[r2SCAN+U] BaFe(SeO4)2 (#2): shear elastic modulus = 28.3 GPa, Young's modulus E = 72.1 GPa, lateral contraction ratio ν = 0.27, density = 4.75 g/cc, bulk modulus (K) = 50.8 GPa, A^U = 0.98
[Boltzmann transport with scattering in proportion to the density of states (r2SCAN's bands fitted to HSE06's, with spin-orbit coupling)] ordered MgSe0.2S0.8 (#166), temperature: 900, bands: hse06, doping: 19: n-type Seebeck coefficient S (10¹⁹ cm⁻³, 900 K, DOS-proportional scattering) = -344 uV/K, p-type Seebeck coefficient S (10¹⁹ cm⁻³, 900 K, DOS-proportional scattering) = 331 uV/K
[r2SCAN-L] Ba2BiSbO2Te3 (#8): energy of mixing ΔE_mix (reference states: Ba2Bi2O2Te3 and Ba2Sb2O2Te3, both in space group C2/m) = -0.115 meV/atom
[DFT (r2SCAN)] V3AsO9 (#9): number of electrons in occupied 2p states per O atom = 4.7, mean energy of the filled oxygen 2p states measured from the valence band edge = -2.59 eV
[r2SCAN+rVV10 with HSE06 band edges] RbCl(100) (Fm-3m) grown on GeAsSe(001) (Pnna): barrier height for holes going from RbCl to GeAsSe = -1.26 eV, barrier height for electrons going from GeAsSe to RbCl = 2.76 eV
[DFT (r2SCAN)] Fe4BiSb12 (#204): calculated Eg^SOC = 0.00 eV
[DFT (r2SCAN)] YHf4Rh5 (P4/mmm): bare intraband plasma frequency ħω_p = 4.68 eV, lowest of the three principal unscreened plasma energies = 1.83 eV, lowest plasmon excitation energy = 12.18 eV, quasi-static Q_LSPR (−ε1/ε2) at 633 nm = 0.13, solar absorptance αs (opaque) = 42 %, luminous transmittance T_lum for a 10 nm thin film = 41 %
[hybrid DFT (HSE06)] BeMgSnSiP4 (#82): calculated Eg^dir = 2.086 eV
[DFT (r2SCAN)] MgO2 (Pa-3): mean atomic volume = 9.4 Å3/atom
[DFT (r2SCAN)] Ba2Au7Sn (#115): plasma energy ħω_p = 3.92 eV, root-mean-square Fermi velocity = 6.06 ×10⁵ m/s, ρ·λ = 20.8 ×10⁻¹⁶ Ω m², plasma frequency along the direction where it is lowest = 3.18 eV, largest intraband plasma frequency = 4.24 eV, product of resistivity and electron mean free path along the most favourable axis = 18.2 ×10⁻¹⁶ Ω m²
[r2SCAN+rVV10] C9H18CoN3OS2 (P-1): hole effective mass along a direction 20° from [101] = 20 m₀, effective hole mass at 9 degrees from the direction perpendicular to the a–c plane = 34 m₀
[DFT (r2SCAN)] Nd2Zn6Ge3 (#189): shortest Zn–Zn distance = 2.48 Å, shortest Zn–Ge distance = 2.51 Å, shortest Nd–Ge distance = 3.13 Å
[r2SCAN+rVV10] Sc2Te5O13 (021) (#2), outermost layer 2 O, subsurface Sc2Te3O7, from the bulk band edges: valence band maximum below the vacuum level = 6.49 eV
[rVV10] CaNaSCl (#160) (remark: doubtful): hole effective mass (harmonic mean over directions) = 1.293 m₀
[r2SCAN with HSE06 band edges] SrMg3SiN4 (#88), La incorporated on the Sr sublattice (La_Sr), at the chemical potential limit most favorable to the defect (remark: further charges may be stable): formation energy at the VBM for charge state +1 = -2.32 eV, formation energy at the VBM for charge state -1 = 4.78 eV
[DFT (r2SCAN)] Zr2Rh4Ir2B (#139): number of electrons in occupied 4d states per Zr atom = 2.8, EF-referenced center of mass of the occupied Zr 4d partial DOS = -3.16 eV, number of electrons in occupied 4d states per Rh atom = 8.2, EF-referenced center of mass of the occupied Rh 4d partial DOS = -3.05 eV, number of electrons in occupied 5d states per Ir atom = 7.9, EF-referenced center of mass of the occupied Ir 5d partial DOS = -3.27 eV
[DFT (r2SCAN)] Al0.94Si0.06O0.966N0.376 glass (remark: a learned potential made the glass): εs = 8.506
[DFT (r2SCAN)] BaNb3O7N (Cm): electron effective mass along the b axis = 0.38 m₀, electron mass parallel to the c-axis = 1.1 m₀
[DFT (r2SCAN)] Ti4Fe3Ni (#47): density of states at the Fermi energy = 0.54 per eV per atom
[r2SCAN+U+rVV10] MgNiCo5O12 (#1): logarithmic volume derivative of the magnetic moment = 0.75, bulk modulus (K) = 73.1 GPa
[hybrid DFT (HSE06)] ZnSnxGe1−xP2 (x = 0.25) (#122), random mixed crystal: calculated Eg^SOC = 1.87 eV, calculated lowest direct bandgap = 2.05 eV, calculated band gap bowing parameter = 0.14 eV
[hybrid DFT (HSE06)] Sr2TeCl2 (#164): calculated energy band gap = 3.87 eV
[DFT-PBEsol] LaNb2Ni9 (#12), neutral Ni vacancy defect (Vac_Ni) (10-fold site), 36 atoms/cell: mean density of states in a window of roughly ±0.4 eV centred on EF = 1.119 states/eV per atom
[r2SCAN+rVV10] K4Tc2OCl10 (#139): ΔHf = -1.78 eV atom⁻¹
[DFT (r2SCAN)] GaZrF5 (#14): effective mass of electrons = 3.30 m₀
[DFT (r2SCAN)] Sr4Ru3O10 (Cmce): interband contribution to ε2 at 0.5 eV = 13, interband contribution to ε2 at 0.75 eV = 15, interband contribution to ε2 at 1 eV = 1.9, interband contribution to ε2 at 1.25 eV = 0.67, interband contribution to ε2 at 1.5 eV = 0.85, interband contribution to ε2 at 2 eV = 2.5
[r2SCAN+rVV10] NbSe2Cl2 (#2), T/K = 600: v_median of heat carriers along the axis of largest κ = 2.5 km/s, median relaxation time τ of the heat carriers in the direction of maximum thermal conductivity = 8.5 ps
[hybrid DFT (HSE06)] Sr2NCl (strontium nitride chloride) (#166): calculated lowest direct bandgap = 2.92 eV
[DFT (r2SCAN)] TiFeNi2 (P4/mmm): principal EFG component Vzz at the Ti site = 0.63 ×10²¹ V/m², η of the EFG at Ti = 0.00, size of the Ti NMR quadrupolar coupling CQ = 3.75 MHz, highest ν_NQR(Ti) = 0.804 MHz, principal EFG component Vzz at the Fe site = 2.94 ×10²¹ V/m², η of the EFG at Fe = 0.00
[r2SCAN+rVV10] C20H6F12O12S4 (#2): n-type DOS effective mass = 7.1 m₀, effective density of states for electrons at T = 300 K = 4.7e+20 cm⁻³, energy separation between the two lowest conduction bands = 0.77 eV, effective mass of a hole (m*h) = 11 m₀, m*_DOS,h = 8.5 m₀, effective DOS Nv (T = 300 K) = 6.2e+20 cm⁻³
[r2SCAN+rVV10] Tl3Pm2TbTe6 (#12) (remark: 4f levels left out): E_hull = 1 meV/atom, density = 7.22 g/cc, formation energy with SOC = -1.212 eV atom⁻¹
[DFT (r2SCAN)] YWN3 (#161): most intense Raman peak = 343 1/cm, % of total integrated Raman intensity in the dominant peak = 19, scattering efficiency of the strongest Raman line = 7700 ×10⁻⁹ per cm per sr, total Raman scattering efficiency = 39000 ×10⁻⁹ per cm per sr, directionally averaged high-frequency permittivity = 10.84